First-principles data

| Formula | Symmetry | Theory | Remark | Result |
|---|---|---|---|---|
| Cs2NaSbCl6 double perovskite | Fm-3m | PET-MAD-S 1.6 (machine-learned potential) | - | volume of the conventional unit cell (40 atoms) 1254 Å³; volume per atom 31.34 Å³ |
| Ba2MgO3 | Immm | r2SCAN | doubtful: two programs disagree under PBEsol | unit cell volume (Z = 2) 203.8 Å³; volume per atom 16.99 Å³ |
| trigonal IrVO3 | P-31m | r2SCAN+U | - | unit-cell volume (80 atoms) 828.8 Å³ |
| triclinic magnesium tungsten oxide | P-1 | r2SCAN+U | - | cell volume V (12 atoms) 152.8 Å³; volume per atom 12.73 Å³ |
| orthorhombic AuScZr2O6 | Pmm2 | PBEsol | - | unit cell volume 140.5 Å³; number of atoms in the cell 10; volume per atom 14.05 Å³ |
| monoclinic ordered Si0.5Ge2.5Sb4 | Pm | r2SCAN | - | volume of the conventional unit cell (14 atoms) 438.2 Å³; volume per atom 31.30 Å³ |
| cubic Ra2AcUO6 | Fm-3m | r2SCAN+U | - | cell volume V (40 atoms) 773.2 Å³ |
| CsCl-type RuGa | - | optB88-vdW | - | unit cell volume (Z = 1) 27.82 Å³; volume per atom 13.91 Å³ |
| monoclinic Ti6P2O | C2/m | r2SCAN | - | cell volume (18 atoms) 248.0 Å³; volume per atom 13.78 Å³ |
| rhombohedral CuCr2S3Br | R-3m | r2SCAN+rVV10 | - | cell volume (hexagonal axes) 760.6 Å³; number of atoms in the cell 42 |
| orthorhombic Mg3CdV4F16 | Cmm2 | r2SCAN+U | - | volume of the unit cell (48 atoms) 586.1 Å³ |
| kesterite Ag2ZnSiS4 | - | mBEEF | - | unit cell volume (16 atoms) 338.2 Å³ |